Simulation summary

Within PBE, Si1 Sn1 V6 (space group Pm-3) is found to have a cell volume of 113.0 Å³ and a number of formula units Z of 1.
Within LDA, Bi1 O8 Sb1 Sc2 (space group Cmmm) is found to have a cell volume of 285.8 Å³ and a number of atoms in the cell of 24.
Within PBEsol, Ag2 Nb1 P2 S8 (space group Pnma) is found to have a cell volume of 2148 Å³ and a number of formula units Z of 8.
Ba1 Hf1 O8 Sb2 (space group C2/m) was studied in r²SCAN, where its cell volume equals 410.6 Å³ and its number of atoms in the cell equals 24.
Within PBEsol, beta-ThNi2P2 is found to have a cell volume of 147.3 Å³ and a number of atoms in the cell of 10.
Within PET-OMat-S (machine-learned potential), AlWMo (space group I4mm) is found to have a cell volume of 94.23 Å³ and a number of formula units Z of 2.
Ca9Bi2Te6 (space group Cmc21) was studied in r2SCAN+rVV10, where its cell volume (68 atoms) equals 2258 Å³.
Within MACE-MPA-0 (machine-learned potential), Fe1 Mn3 Ru12 (space group Im-3m) is found to have a cell volume of 431.2 Å³ and a number of atoms in the cell of 32.